Computed values

r2SCAN+U gives Cr2 O6 Pt1 (Pnnm) a calculated E_CBM − E_VBM in the gapped spin channel of 2.37 eV.
r²SCAN gives Cr1 Ga1 Hf1 Ru1 (F-43m) a calculated E_CBM − E_VBM in the gapped spin channel of 1.01 eV.
r²SCAN predicts that Li3NpTi2S6 (P-1) has a calculated E_CBM − E_VBM in the gapped spin channel of 2.18 eV.